DFT results

| Compound | Symmetry | System | Method | Remark | Result |
|---|---|---|---|---|---|
| MnLaSbO | P4/nmm, #129 | - | DFT-HSE06 | - | high-frequency dielectric constant 8.58; refractive index n 2.93; double refraction 0.347; reflectance R (hν < Eg) 0.241; electronic polarisability 14.8 Å³ per formula unit |
| Cr2P5O16 | P2/c, #13 | - | r2SCAN+U shifted to the HSE06 gap | - | static refractive index n(0) 2.37; high-frequency dielectric constant 5.63; optical constant n at 589 nm 1.58; optical birefringence (λ → ∞) 1.086; birefringence at 589 nm 0.489; direct optical absorption onset E_onset at 1 μm⁻¹ 0.64 eV |
| LiLaHf2N4 | Cmcm | - | r2SCAN shifted to the HSE06 gap | - | refractive index na at 589 nm 3.74; refractive index along the b axis at 589 nm 3.11; refractive index n in the crystallographic c direction at λ = 589 nm 2.93 |
| NiTi4N2 | Cmcm, #63 | - | DFT-r2SCAN | - | formation enthalpy -1.33 eV atom⁻¹ |
| Sc2CoCu | P4/mmm | - | DFT-r2SCAN | - | formation enthalpy -0.27 eV atom⁻¹ |
| Rb2PdN2O4Cl2 | Cmce, #64 | - | DFT-r2SCAN | - | rate of change of the band gap with pressure -163 meV/GPa; theoretical derivative of the band gap with respect to ln V 2.50 eV; K 15.3 GPa |
| Sr2InTeS5 | Cmc21 | - | r2SCAN+rVV10 | - | indium electric field gradient (Vzz) -2.68 ×10²¹ V/m²; In quadrupolar asymmetry parameter ηQ 0.15; In quadrupolar coupling constant CQ (absolute value) 50.1 MHz; In NQR frequency ν_NQR (highest line) 8.33 MHz; tellurium electric field gradient (Vzz) -61.9 ×10²¹ V/m²; Te quadrupolar asymmetry parameter ηQ 0.15 |
| CsYSeO3Cl2 | P2_1/c, #14 | - | r2SCAN + spin-orbit coupling | - | VB spin splitting 0.00 meV; spin-splitting parameter α of the valence band 0.00 eV Å; spin-orbit-induced spin splitting in the conduction band 0.00 meV; spin-splitting strength α in the conduction band 0.00 eV Å |
| monoclinic gallia | - | C_O-Al_Ga associate | PBE0 | Al_Ga–C_O(+2) has rearranged away from the named sites; the host may rearrange around Al_Ga–C_O(+2) | E(2+/0) - E_VBM 2.84 eV |
| AgCu4Tb | F-43m, #216 | - | DFT-r2SCAN | - | stiffness matrix element C11 182 GPa; stiffness matrix element C12 90.6 GPa; stiffness matrix element C44 40.0 GPa |
| NiEuSi2 | Cmcm, #63 | (001) face, 6.0 Å thick | DFT-r2SCAN | not the ground state | surface energy σ 1.37 J/m² |
| Cd(0001)/SnO2-terminated cubic perovskite-type BaSnO3(001) | - | - | r2SCAN+rVV10 with HSE06 band edges | - | electron injection barrier -0.12 eV |
| Ag2Co3P4O14 | P-1, #2 | - | r2SCAN+U | - | incompressibility 104 GPa |
| Ga4P2AsSb | P3m1, #156 | - | r2SCANh | - | theoretical Eg 0.37 eV |
| Mg6BaSi2 | P4/mmm, #123 | - | DFT-r2SCAN | - | real part ε1 of the complex permittivity for 633 nm light -8.7; imaginary dielectric function ε2(633 nm) 29 |
| tetragonal Sr2ZnN2(001) with a cubic SrTl(110) overlayer | - | - | r2SCAN+rVV10 with HSE06 band edges | this method failed a lab check: a barrier's change between two metals on one substrate | electron injection barrier 0.471 eV; hole injection barrier 1.15 eV |